tetragonal Lu₂MoO₆ (space group I-42m) / r²SCAN / unit cell volume (Z = 2) 242.5 Å³ / volume per atom 13.47 Å³
trigonal LiScTe₂ (space group P-3m1) / r²SCAN / unit cell volume (4 atoms) 104.1 Å³